DFT results

r2SCAN gives Zr$_{4}$MnFe$_{3}$ (space group P4/mmm, #123) an unscreened Drude plasma frequency ħω_p of 4.90 eV, a minimum principal-axis bare plasma energy ħω_p,min of 4.20 eV, a lowest-energy plasmon of 17.14 eV, a total solar absorptance of an opaque surface of 43 %, a visible light transmittance of a 10 nm film of 26 % and a hyperbolic bandwidth of 0.00 eV.
GW (G₀W₀@HSE06) predicts that CuIn$_{2}$AsS$_{2}$ (space group I$\bar{4}$m2, #119) has a spectral weight of the quasiparticle peak at the VBM of 0.73 and a quasi-particle pole strength at the conduction band bottom of 0.79.
r2SCAN+SOC gives n-type carriers in CdTe (space group P6$_{4}$22, #181) (remark: The undoped crystal's own electrons and holes change the coefficient by 10 μV/K or more up to 10¹⁸ per cm³ at 900 K, and the second set's often at heavier doping and lower temperature too. Those values hang on the gap, and on giving electrons and holes the same relaxation time. r2SCAN usually makes a gap too narrow. HSE06 gives these bands a gap of 0.81 eV) a maximum PF/τ at 300 K of 1.0 ×10¹⁰ W/(m K² s), a maximum PF/τ at 600 K of 2.8 ×10¹⁰ W/(m K² s) and a maximum PF/τ at 900 K of 6.2 ×10¹⁰ W/(m K² s).
r2SCAN gives V$_{4}$GaSiC$_{2}$ (space group P$\bar{6}$m2, #187) a per-atom electron population of the occupied V(3d) states of 3.9, a mean energy of the filled vanadium 3d states measured from the Fermi level of -2.76 eV, a per-atom electron population of the occupied Ga(4s) states of 1.2, a mean energy of the filled gallium 4s states measured from the Fermi level of -6.58 eV, a per-atom electron population of the occupied Ga(4p) states of 2.3 and a mean energy of the filled gallium 4p states measured from the Fermi level of -3.45 eV.
r2SCAN gives AgPtO$_{2}$ (space group C2/m, #12) an average electron effective mass of 0.58 m_0.
r2SCAN predicts that Ca$_{4}$Pd$_{3}$ (space group R$\bar{3}$m, #166) has a DOS at the Fermi level of 0.44 per eV per atom.
r2SCAN gives NbPd$_{6}$Ag$_{5}$ (space group Cmmm, #65) an ε$_{2}$ at 0.5 eV excluding the intraband (Drude) term of 43, an ε$_{2}$ at 0.75 eV excluding the intraband (Drude) term of 34, an ε$_{2}$ at 1 eV excluding the intraband (Drude) term of 35, an ε$_{2}$ at 1.25 eV excluding the intraband (Drude) term of 38, an ε$_{2}$ at 1.5 eV excluding the intraband (Drude) term of 36 and an ε$_{2}$ at 2 eV excluding the intraband (Drude) term of 35.
HSE06 predicts that La3YAl8 (space group P3m1) has a theoretical E$_{g}$ of 0.00 eV.
r2SCAN predicts that NiMn$_{2}$Te$_{4}$ (space group C2/m, #12) has a per-atom electron population of the occupied Te(5p) states of 4.5 and a mean energy of the filled tellurium 5p states measured from the Fermi level of -3.21 eV.
r2SCAN gives Rh$_{5}$Ir$_{3}$ (space group Pmm2, #25) an ε$_{2}$ at 3 eV excluding the intraband (Drude) term of 16 and an ε$_{2}$ at 5 eV excluding the intraband (Drude) term of 3.9.
r2SCAN+rVV10 predicts that Rb2SmYTe4 (space group P2/m) has a nearest-neighbour Y–Te distance of 3.11 angstrom, a nearest-neighbour Sm–Te distance of 3.14 angstrom and a nearest-neighbour Rb–Te distance of 3.60 angstrom.
r2SCAN+U predicts that SrCe$_{2}$O$_{4}$ (space group Pnma, #62) has a per-atom electron population of the occupied Ce(5d) states of 1.2, a DOS-weighted average of E − E$_{VBM}$ over occupied Ce 5d states of -4.86 eV, a per-atom electron population of the occupied Ce(4f) states of 1.2, a DOS-weighted average of E − E$_{VBM}$ over occupied Ce 4f states of -0.69 eV, a per-atom electron population of the occupied O(2p) states of 4.9 and a DOS-weighted average of E − E$_{VBM}$ over occupied O 2p states of -4.31 eV.
r2SCAN gives Sc$_{2}$Ru$_{6}$C (space group Fm$\bar{3}$m, #225) an atomic volume of 14.0 Å³/atom.
r2SCAN predicts that AgAu$_{2}$Zn$_{6}$ (space group C2/m, #12) has a DOS at the Fermi level of 0.22 per eV per atom.
r2SCAN+rVV10 gives C$_{10}$H$_{8}$CuN$_{2}$O$_{6}$V$_{2}$ (space group P$\bar{1}$, #2) a dE_g/dP of 11.0 meV/GPa, a theoretical band gap volume deformation potential of -0.26 eV, a theoretical a$_{V}$ (lowest direct gap) of -0.24 eV and a bulk modulus −V(∂P/∂V) of 24.0 GPa.
r2SCAN gives RuSb on diamond(111) an interfacial energy γ of 3.69 J m⁻².